Simulation summary

| Compound | Method | W_sep [J m⁻²] | Shortest film–substrate distance [Å] | Interface dipole [eV] |
|---|---|---|---|---|
| orthorhombic Sb2S3(100) on top of tetragonal Si3Ge(112) [diamond structure (110)] | r2SCAN+rVV10 | 1.13 | 2.15 | -0.48 |